{"compound": "Cs3Ce2AcS6", "space_group": "C2/m", "method": "HSE06 hybrid DFT", "theoretical band gap [eV]": 3.01}
{"compound": "Cs2LiAlH6", "space_group": "Fm-3m", "system": "on the lattice of Rb2LiAlH6", "method": "DSH", "theoretical band gap [eV]": 4.43}
{"compound": "Cu2Ag", "space_group": "I4/mmm, no. 139", "method": "r2SCAN meta-GGA", "theoretical band gap [eV]": 0.00}
{"compound": "Ti2Pt9Sn", "space_group": "P-3m1, no. 164", "method": "r2SCAN meta-GGA", "theoretical band gap [eV]": 0.00}